## Y6Ge3TeS2 (C2/m, no. 12)
r²SCAN+rVV10 results
electronic density of states at the Fermi level N(EF): 0.15 per eV per atom

## Sc-Cu-In compound Sc3Cu2In (P4/mmm, no. 123)
r2SCAN results
electronic density of states at the Fermi level N(EF): 0.65 per eV per atom

## La3SbTe2 (Immm, no. 71)
r²SCAN+rVV10 results
electronic density of states at the Fermi level N(EF): 0.52 per eV per atom

## Nb4CuC2S (P-6m2, no. 187)
r2SCAN results
electronic density of states at the Fermi level N(EF): 0.27 per eV per atom

## Pd8In2Te (palladium indium telluride) (P4/mmm, no. 123)
r2SCAN results
electronic density of states at the Fermi level N(EF): 0.27 per eV per atom

## CaAuSi2 (calcium gold silicide) (P21/m, no. 11)
r2SCAN results
electronic density of states at the Fermi level N(EF): 0.21 per eV per atom

## Ca2Cu4GaGe3 (P-4m2)
r2SCAN results
electronic density of states at the Fermi level N(EF): 0.37 per eV per atom

## Ni8AlAs2 (nickel aluminum arsenide) (Immm, no. 71)
r2SCAN results
electronic density of states at the Fermi level N(EF): 0.48 per eV per atom

## IrZn2Si (iridium zinc silicide) (P63/mmc, no. 194)
r2SCAN results
electronic density of states at the Fermi level N(EF): 0.16 per eV per atom

## Ni8Zn2In (C2/m)
r2SCAN results
electronic density of states at the Fermi level N(EF): 0.76 per eV per atom

## Zr-Au-Sn compound ZrAuSn2 (P4/nmm, no. 129)
r2SCAN results
electronic density of states at the Fermi level N(EF): 0.46 per eV per atom